DFT results

hexagonal Zr$_6$MnPb$_2$ [P$\bar{6}$2m, #189] was studied in DFT-LDA, where its average DOS within approximately ±0.4 eV of the Fermi level equals 1.003 states/eV per atom.
Within DFT (r2SCAN), the (331) surface of CaNi2Al [Fm-3m] (no spin) is found to have a specific surface energy of 0.58 J/m2.